Calculated properties

compound, space group, theory, result
MgZn₆V₁₂O₂₄, P1, r2SCAN+U, volume of the unit cell 457.5 Å³; number of atoms in the cell 43; volume per atom 10.64 Å³
Np₂Zr₃Si₄, P2₁, r2SCAN, volume of the conventional unit cell 368.1 Å³; number of formula units Z 2; volume per atom 20.45 Å³
TaTiSi, Fmmm, PET-OMat-S (machine-learned potential), volume of the unit cell (24 atoms) 382.0 Å³
NaLiTa₂O₆, R32, MACE-MPA-0+D3(BJ) (machine-learned potential), cell volume V (hexagonal axes) 341.6 Å³; number of formula units Z 3
La₂Ni₄AgSi₃, P4̄m2, r2SCAN, unit-cell volume 167.1 Å³; number of atoms in the cell 10
CaBi₂Se₄, R3̄m, r2SCAN+rVV10, cell volume V (hexagonal axes) 595.1 Å³; number of atoms in the cell 21
HfMn₆Sn₆, P6/mmm, r2SCAN, unit cell volume (13 atoms) 242.8 Å³
VSi, I4₁/amd, PBE, cell volume V 213.4 Å³; number of formula units Z 8
Ti₃V₃CN₅, P3m1, MACE-MPA-0 (machine-learned potential), unit-cell volume 110.2 Å³; number of atoms in the cell 12
KLi2MnS4, I-42m, PBE, unit cell volume 357.8 Å³; number of formula units Z 2
silver tantalate, Pm3̄m, r2SCAN, volume of the unit cell (5 atoms) 62.22 Å³
Zr3Cr2Ga6, Pmmn, PBE, unit-cell volume 366.3 Å³; number of formula units Z 2
Pb₃GeSe₄, R3̄m, PBEsol, cell volume (hexagonal axes) 637.8 Å³; number of formula units Z 3; volume per atom 26.58 Å³
Hf₃WS₆Se₂, C2/m, rev-vdW-DF2, cell volume V (24 atoms) 513.8 Å³
tristrontium uranate, P2₁/c, r2SCAN, cell volume V (20 atoms) 323.2 Å³; volume per atom 16.16 Å³
GaAl5SbAs5, P3m1, SevenNet-0 (machine-learned potential), conventional cell volume (12 atoms) 295.3 Å³